TlH₄Cl (space group C2/m) | r2SCAN shifted to the HSE06 gap + SOC | onset of direct absorption at 1 per μm: 3.39 eV | calculated onset above band gap: 0.01 eV | onset of direct absorption at 10 per μm: 3.63 eV | direct absorption at 589 nm: 0.00 per μm | efficiency of an ideal solar cell 0.5 μm thick by direct absorption: 1.7 %
AlGaZn₂Zr₂ (space group P6̄m2) | DFT-r2SCAN | formation energy: -0.53 eV per atom
β-ThCl₄, Liᵢ, growth conditions giving the lowest defect formation energy | r2SCAN+rVV10 with HSE06 band edges (remark: further charges may be stable) | formation energy with Fermi level at valence band top (charge +1): -3.87 eV | formation energy with Fermi level at valence band top (charge 0): 0.50 eV
YCN₂F (space group Cmcm) | DFT-r2SCAN | isochoric specific heat at 298 K: 0.590 J/(g K)
Rb₄SiO₄ (space group C2/c) | DFT-r2SCAN | energy above hull: 0.0 meV/atom | cohesive energy: 4.26 eV/atom | density: 3.99 g/cm³
PtGeBi (space group P2₁3) | DFT-r2SCAN | states at the Fermi level per eV per atom of its element (Pt 5d): 0.13 | states at the Fermi level per eV per atom of its element (Ge 4s): 0.034 | states at the Fermi level per eV per atom of its element (Ge 4p): 0.42 | states at the Fermi level per eV per atom of its element (Bi 6s): 0.019 | states at the Fermi level per eV per atom of its element (Bi 6p): 0.60
alpha-OsP₄ (space group P2₁/c) | DFT-r2SCAN | rms displacement at 298 K (Os, a): 0.049 Å | rms displacement at 298 K (Os, b): 0.049 Å | rms displacement at 298 K (Os, c): 0.046 Å | rms displacement at 298 K (P, a): 0.058 Å | rms displacement at 298 K (P, b): 0.058 Å | rms displacement at 298 K (P, c): 0.058 Å
Nb₂Sr₄O₉ (space group P6₃/m), V(O), 12i site at (0.08, 0.35, 0.6) | r2SCAN with HSE06 band edges (remark: further charges may be stable) | zero phonon line (hole capture at charge +1): 3.31 eV | relaxation energy (hole capture at charge +1): 1.57 eV | mean phonon energy (hole capture at charge +1): 44 meV | classical barrier to nonradiative capture (hole capture at charge +1): 0.49 eV | emission peak if radiative (hole capture at charge +1): 1.74 eV | emission width at 300 K (hole capture at charge +1): 0.74 eV
Rb2Li2PaS4 (space group C2/m) | r2SCAN+rVV10 | mean Bader basin volume (Rb): 28.0 Å³ | mean Bader basin volume (Li): 3.5 Å³ | mean Bader basin volume (Pa): 20.3 Å³ | mean Bader basin volume (S): 34.6 Å³
AlScSb₂S₆ (space group R3m) | DFT (LDA) | formation energy: -0.94 eV per atom
RuBaGe₃ (space group I4mm) | DFT-r2SCAN | nearest neighbours (Ru–Ge): 2.42 Å | nearest neighbours (Ba–Ge): 3.35 Å
SnSiAs₂ (space group I4̄2d) | DFT-r2SCAN | density: 5.060 g/cm³ | mean distance to the nearest neighbour: 2.504 Å | lattice constant a: 6.798 Å | lattice constant c: 8.425 Å | mean distance from the Sn site to its 4 nearest neighbours: 2.930 Å